Calculated properties

According to PBEsol, the neutral V_C defect (next to 6 Ta) in Zr2Ta2MoC5 in C2/m, no. 12 (30-atom cell) has a N(E) within ~0.4 eV of E_F of 0.301 states/eV per atom.
According to r2SCAN, Hf4AlGe in P4/mcc, no. 124 has a position of the reflectivity dip of 600 nm and a reflectance R(λ_dip) of 43 %.